First-principles data

Crystal & Space group & Case & Functional & Result \\
\hline
ordered Zr₀.₅Ti₀.₅SeS & P2/m & +1.5% (100) biaxial strain, out-of-plane dimension fixed & rev-vdW-DF2 & density of states within about 0.2 eV of the Fermi energy 0.116 states/eV per atom; energy relative to the unstrained structure 3.875 meV per atom; mean in-plane stress σ∥ (positive = tensile) 2.066 GPa \\
ScTeSe & Cmcm & (010) surface, 14.5 Å film & HSE06 & density of states within about 0.2 eV of the Fermi energy 0.713 states/eV per atom \\
ZrTiCu & P4/mmm & - & r²SCAN+SOC & density of states within about 0.2 eV of the Fermi energy 0.558 states/eV per atom \\
Mo₃Ru₄Al & Cmmm & with the lattice vectors of Ta₃Ru₄Al & HSE12 & density of states within about 0.2 eV of the Fermi energy 0.675 states/eV per atom \\
Zr₃Al₂ (100) surface & P4₂/mnm & 7.6 Å thick layer & vdW-DF2 & density of states within about 0.2 eV of the Fermi energy 1.323 states/eV per atom \\
ReRhCoSi & F4̄3m & with the lattice vectors of MnRhCoSi & HSE06 & density of states within about 0.2 eV of the Fermi energy 0.248 states/eV per atom; spin polarisation in the vicinity of the Fermi level 65.13 %; highest spin magnetic moment among all atomic sites 1.983 μ_B \\
ordered Cs₀.₅Na₀.₅Mg₀.₅Cd₀.₅Bi & Pmm2 & - & SCAN+rVV10 & density of states within about 0.2 eV of the Fermi energy 0.064 states/eV per atom \\
1T-vanadium(IV) sulfide & P3̄m1 & - & LDA & density of states within about 0.2 eV of the Fermi energy 0.656 states/eV per atom; mean Fermi velocity ⟨vF⟩ 3.557 10⁵ m/s; highest spin magnetic moment among all atomic sites 0.000 μ_B \\